1. L10 PdPt: DFT (PBE) unit cell volume 30.87 Å³, number of formula units Z 1
2. LiYF4 [I41/a]: r2SCAN+rVV10 unit-cell volume 282.0 Å³, number of formula units Z 4